DFT results

We ran vdW-DF2 on MgP2O6 in P-31m and found that its G_VRH is 105.7 GPa, its VRH Young's modulus is 259.8 GPa, its elastic constant C11 is 436.1 GPa, its elastic constant C12 is 134.6 GPa and its elastic constant C13 is 44.09 GPa.
When Zr3TiC2Ga2 in P3m1 is calculated with PET-MAD-S 1.6 (machine-learned potential), the G_VRH is 97.25 GPa, the VRH Young's modulus is 233.4 GPa, the elastic constant C11 is 269.8 GPa, the elastic constant C12 is 66.52 GPa, the elastic constant C13 is 63.90 GPa and the elastic constant C33 is 241.1 GPa.
We ran MACE-MPA-0 (machine-learned potential) on La2RhIn4Ge2 in I4/mmm and found that its G_VRH is 33.19 GPa, its VRH Young's modulus is 84.63 GPa, its elastic constant C11 is 106.6 GPa, its elastic constant C12 is 40.08 GPa, its elastic constant C13 is 39.85 GPa and its elastic constant C33 is 111.7 GPa.
We ran PET-OMAD-S (machine-learned potential) on HgPb2Cl4 in C2/m and found that its G_VRH is 3.52 GPa, its VRH Young's modulus is 9.29 GPa, its Voigt-Reuss-Hill Poisson ratio ν_VRH is 0.318, its speed of sound (longitudinal, polycrystalline) is 1.606 km s⁻¹, its transverse acoustic velocity vT in polycrystalline form is 0.829 km s⁻¹ and its Debye temperature ΘD from the average sound velocity is 84.48 K.
When Al4SbP3 in P-43m is calculated with DFT-HSE06, the G_VRH is 45.38 GPa, the VRH Young's modulus is 114.4 GPa, the AlP–AlSb mixing energy (F-43m endmembers as reference) is 65.88 meV per atom, the Voigt-Reuss-Hill Poisson ratio ν_VRH is 0.261, the Vickers hardness (empirical model) is 6.852 GPa and the speed of sound (longitudinal, polycrystalline) is 6.857 km s⁻¹.
We ran PET-OMAD-S (machine-learned potential) on Mg2AlIn3Se8 in R-3m and found that its G_VRH is 14.03 GPa, its VRH Young's modulus is 38.90 GPa, its highest Γ-point phonon frequency of the simulation cell is 291.0 1/cm, its MgAl2Se4–MgIn2Se4 mixing energy (Fd-3m endmembers as reference) is 7.476 meV per atom, its Voigt-Reuss-Hill Poisson ratio ν_VRH is 0.387 and its speed of sound (longitudinal, polycrystalline) is 3.882 km s⁻¹.
When In4GaAs3Sb2 in Cm is calculated with SevenNet-l3i5+D3(BJ) (machine-learned potential), the G_VRH is 17.75 GPa, the VRH Young's modulus is 47.55 GPa, the Voigt-Reuss-Hill Poisson ratio ν_VRH is 0.339, the Vickers hardness (empirical model) is 2.681 GPa, the speed of sound (longitudinal, polycrystalline) is 3.620 km s⁻¹ and the transverse acoustic velocity vT in polycrystalline form is 1.786 km s⁻¹.
When Co3Ni7 in Amm2 is calculated with PET-OMat-S (machine-learned potential), the G_VRH is 96.61 GPa, the VRH Young's modulus is 247.6 GPa, the Voigt-Reuss-Hill Poisson ratio ν_VRH is 0.281, the speed of sound (longitudinal, polycrystalline) is 5.926 km s⁻¹, the transverse acoustic velocity vT in polycrystalline form is 3.268 km s⁻¹ and the Debye temperature ΘD from the average sound velocity is 490.7 K.
We ran DFT-PBEsol on Zn4InHg3Al4 in I4mm and found that its G_VRH is 13.08 GPa, its VRH Young's modulus is 36.82 GPa, its ZnInAl–ZnHgAl mixing energy (P4/nmm endmembers as reference) is 3.524 meV per atom, its Voigt-Reuss-Hill Poisson ratio ν_VRH is 0.407, its speed of sound (longitudinal, polycrystalline) is 3.202 km s⁻¹ and its transverse acoustic velocity vT in polycrystalline form is 1.268 km s⁻¹.
We ran MACE-MPA-0 (machine-learned potential) on Hf3MoCN3 in Amm2 and found that its G_VRH is 134.7 GPa, its VRH Young's modulus is 344.3 GPa, its Voigt-Reuss-Hill Poisson ratio ν_VRH is 0.279, its speed of sound (longitudinal, polycrystalline) is 5.956 km s⁻¹, its transverse acoustic velocity vT in polycrystalline form is 3.300 km s⁻¹ and its Debye temperature ΘD from the average sound velocity is 484.8 K.
We ran DFT-PBEsol on Al3InSnO8 in Cm and found that its G_VRH is 69.49 GPa, its VRH Young's modulus is 181.2 GPa, its highest Γ-point phonon frequency of the simulation cell is 825.2 1/cm, its In4SnO8–Al4SnO8 mixing energy (C2/m endmembers as reference) is 17.76 meV per atom, its Voigt-Reuss-Hill Poisson ratio ν_VRH is 0.304 and its speed of sound (longitudinal, polycrystalline) is 7.129 km s⁻¹.
When Cs4MgCdGe2 in C2/m (on the lattice of Cs4MgCdPb2) is calculated with DFT-r2SCAN, the G_VRH is 2.71 GPa, the VRH Young's modulus is 7.04 GPa, the Voigt-Reuss-Hill Poisson ratio ν_VRH is 0.299, the speed of sound (longitudinal, polycrystalline) is 1.647 km s⁻¹ and the transverse acoustic velocity vT in polycrystalline form is 0.881 km s⁻¹.